Calculations on LiNbN2 (space group P-3m1, #164) with r²SCAN yield an E_f of -0.92 eV per atom.